Computed values

With r²SCAN+rVV10, we obtain for C5H6ClN3O2 (P-1) a distance to the next valence band of 0.14 eV. Calculations on orthorhombic K2SO4 with r2SCAN yield a distance to the next valence band of 0.00 eV. Calculations on Sr2Si2O5(OH)2·H2O (Fdd2) with r2SCAN yield a distance to the next valence band of 0.00 eV. Calculations on C20H15NO3 (P-1) with r²SCAN+rVV10 yield a distance to the next valence band of 0.17 eV. With r²SCAN+rVV10, we obtain for RbKTeSe4 (Cm) a distance to the next valence band of 0.47 eV. Calculations on Na6Hf2O7 (P-1) with r2SCAN yield a distance to the next valence band of 0.01 eV. Calculations on C6H4O2NCl (P-1) with r²SCAN+rVV10 yield a distance to the next valence band of 0.02 eV. Calculations on Bi(AsF6)F2 (P21/m) with r²SCAN+rVV10 yield a distance to the next valence band of 0.65 eV. With r2SCAN, we obtain for Li6MgO4 (P42/nmc) a distance to the next valence band of 0.00 eV. Calculations on PbSc2Se4 (Pnma) with r²SCAN+rVV10 yield a distance to the next valence band of 0.00 eV. With r2SCAN, we obtain for Cs2K4Mg2O5 (C2/m) a distance to the next valence band of 0.00 eV. Calculations on Ba2Mg12Ge7 (P-3) with r2SCAN yield a distance to the next valence band of 0.05 eV. With r2SCAN, we obtain for LiNbRuSn (F-43m) a distance to the next valence band of 0.00 eV. With r2SCAN, we obtain for K3LiCd2H8 (P-3m1) a distance to the next valence band of 0.03 eV. Calculations on Ba2ZnBiAs (P21/m) with r²SCAN+rVV10 yield a distance to the next valence band of 0.43 eV. Calculations on K3SrCd2Cl9 (P-3m1) with r²SCAN+rVV10 yield a distance to the next valence band of 0.00 eV.